Q: What does DFT-PBEsol give for Ag5Cu2 in C2/m, monoclinic?
A: The unit cell volume (Z = 2) is 213.1 Å³.

Q: What does r2SCAN+rVV10 give for CaBaCl4 in P2/c, monoclinic?
A: The cell volume V is 357.2 Å³ and the number of formula units Z is 2.